At the r²SCAN level, Mo6ZnSi (No. 200) shows a mean Bader basin volume (Mo) of 15.1 Å³, a mean Bader basin volume (Zn) of 12.3 Å³ and a mean Bader basin volume (Si) of 14.9 Å³.
At the HSE06 level, Mg2P2Se6 (C2/m) shows a computed band gap of 2.89 eV.
At the r2SCAN shifted to the HSE06 gap level, CaBeSiO4 (No. 8) shows a refractive index at 589 nm (at 3° from c) of 1.63, a refractive index at 589 nm (along b) of 1.64 and a refractive index at 589 nm (nearly perpendicular to the bc plane) of 1.66.
At the HSE06 level, Al4V2O11 (No. 150) shows a computed band gap of 4.60 eV.
At the r²SCAN level, SrZnGe (P-6m2) shows an interband ε2 (3 eV) of 8.8 and an interband ε2 (5 eV) of 5.9.
At the r²SCAN level, the V_As-V_B associate in cubic BAs (No. 216) (remark: v_As–v_B can rearrange into a lower defect; v_As(+1) can rearrange into a lower defect) shows a binding energy (positive if they attract) (v_As(+1) + v_B(0) → v_As–v_B(+1)) of 1.79 eV and a binding energy (positive if they attract) (v_As(+1) + v_B(-1) → v_As–v_B(0)) of 2.35 eV.
At the HSE06 level, YNbS4 (P2/c) shows a volume of 21.6 Å³ per atom.
According to HSE06, Sr2FeN2 (No. 2) has a computed band gap of 1.31 eV.
At the PBEsol level, CdZn3S4 (No. 38) (remark: without LO-TO splitting) shows a highest zone-center phonon frequency of 347 cm⁻¹.
According to r²SCAN, Cr2OSe (No. 11) has an electron mass (at 21° from a) of 0.69 m_e, an electron mass (at 4° from [101]) of 1.8 m_e and an electron mass (along b) of 3.3 m_e.
At the r²SCAN level, scheelite-type YVO4 (I41/a) shows a band gap's slope at 300 K of -0.77 meV/K, a band gap's zero point shift of -617 meV, a band gap's shift at 300 K of -731 meV, a band gap's change from 0 to 300 K of -114 meV and a mean electronic permittivity of 4.60.
At the DD-r2SCANH with spin-orbit coupling level, β-Y2Si2O7 (No. 12) shows a computed band gap of 8.32 eV.
According to r2SCAN with HSE06 band edges, the N_O defect in Bi2GeO5 (No. 36) (4a site at x = 0, y = 0.42, z = 0.77, growth conditions giving the lowest defect formation energy) has a formation energy with Fermi level in mid gap of 2.53 eV.
According to r²SCAN, La2RhPt3Zn4 (P-4m2) has a reflectance (450 nm) of 51 %, a reflectance (550 nm) of 52 %, a reflectance (633 nm) of 55 % and a reflectance (650 nm) of 57 %.
At the r2SCAN with HSE06 band edges level, the As_i defect in cristobalite-type BAsO4 (No. 82) shows a transition level above valence band (+5/+3) of 0.18 eV, a transition level below conduction band (+5/+3) of 6.68 eV, a transition level above valence band (+3/+1) of 2.32 eV, a transition level below conduction band (+3/+1) of 4.54 eV, a transition level above valence band (+1/0) of 3.41 eV and a transition level below conduction band (+1/0) of 3.45 eV.
At the r²SCAN level, NaNpW2O8 (No. 82) shows an electron mass (in the ab plane) of 1.6 m_e and an electron mass (along c) of 9.9 m_e.
At the r2SCAN+rVV10 level, LiMnUSe4 (No. 74) shows a field gradient Vzz (Li) of -0.07 ×10²¹ V/m², a field gradient's asymmetry (Li) of 0.27, a quadrupole coupling size (Li) of 0.072 MHz, a highest NQR line (Li) of 0.037 MHz, a field gradient Vzz (Mn) of 1.13 ×10²¹ V/m² and a field gradient's asymmetry (Mn) of 0.77.
At the r2SCAN+rVV10 level, P4/nmm ZrSiS(001) on C2/m Sc2Si2O7(110) shows a shortest distance across of 2.90 Å and an interface dipole of -0.10 eV.
According to PBEsol, Pb4CdS4Te (No. 87) has a volume of 26.1 Å³ per atom.
According to r²SCAN, Zn11In3 (No. 71) has a reflectance (450 nm) of 88 %, a reflectance (550 nm) of 87 %, a reflectance (633 nm) of 89 % and a reflectance (650 nm) of 89 %.
According to r²SCAN, RhCu8 (No. 139) has a resistivity times mean free path along worst axis of 9.66 ×10⁻¹⁶ Ω m².
At the r²SCAN level, ZrAl2Ge (No. 139) shows a computed band gap of 0.00 eV.
According to PET-OMAD-S+D3(BJ) (machine-learned potential), Cd3Hg3S4Se2 (No. 156) has a lowest optical phonon at the zone centre (negative if imaginary) of 15.93 cm⁻¹.
At the r²SCAN level, the 119Sn Mössbauer spectrum of CaTa6Sn6 (P6/mmm) shows a mean isomer shift against CaSnO3 or SnO2 of 1.72 mm/s.
At the HSE06 level, K2B4O5(OH)4 (No. 60) shows a computed least direct gap of 7.03 eV and a computed band gap with spin-orbit coupling of 7.03 eV.
At the r²SCAN level, amorphous Fe46Ni38Hf16 (remark: a learned potential made the glass) shows a harmonic heat capacity (100 K) of 0.196 J/(g K), a harmonic heat capacity (150 K) of 0.253 J/(g K), a harmonic heat capacity (200 K) of 0.281 J/(g K), a harmonic heat capacity (250 K) of 0.296 J/(g K), a harmonic heat capacity (300 K) of 0.304 J/(g K) and a harmonic heat capacity (400 K) of 0.313 J/(g K).
At the r2SCAN+rVV10 with HSE06 band edges level, the Te_i defect in MgHg3Te4 (No. 215) (growth conditions most conducive to defect formation) shows a formation energy with Fermi level at valence band top (charge +4) of 1.72 eV, a formation energy with Fermi level at valence band top (charge +3) of 1.22 eV, a formation energy with Fermi level at valence band top (charge +2) of 0.90 eV, a formation energy with Fermi level at valence band top (charge +1) of 1.33 eV and a formation energy with Fermi level at valence band top (charge 0) of 1.53 eV.
At the r²SCAN level, KMoSbO6 (No. 46) shows a mean electron effective mass of 6.70 electron masses.
According to r2SCAN with HSE06 band edges, the F_O defect in LaAsO4 (No. 88) has a zero phonon line (hole capture at charge -1) of 3.19 eV, a relaxation energy (hole capture at charge -1) of 1.27 eV, a mean phonon energy (hole capture at charge -1) of 62 meV, a lower bound on the Huang Rhys factor (hole capture at charge -1) of 20.5, a classical barrier to nonradiative capture (hole capture at charge -1) of 0.72 eV and an emission peak if radiative (hole capture at charge -1) of 1.91 eV.
According to r²SCAN, HfNiP (No. 194) has a plasma frequency of 3.94 eV, a rms Fermi velocity of 4.06 ×10⁵ m/s, a resistivity times mean free path of 14.0 ×10⁻¹⁶ Ω m², a lowest plasma frequency of 3.91 eV, a highest plasma frequency of 3.99 eV and a resistivity times mean free path along best axis of 13.4 ×10⁻¹⁶ Ω m².
At the r2SCAN+rVV10 with HSE06 band edges level, C on P's site in Ca6Bi2AsP (P21/c) (remark: further charges may be stable) shows a unpaired electrons (charge 0) of 1 and a unpaired electrons (charge -1) of 0.00.
According to r²SCAN, the (100) surface plane of CaLaRh2N2 (No. 115) (CaLaN termination above Rh2N) has a work function of 2.52 eV.